Formula & Space group & Functional & Unit-cell volume [Å³] & Number of formula units Z \\
\hline
Ge$_4$SSe$_3$ & P4/mmm & GGA-PBE & 176.9 & 1 \\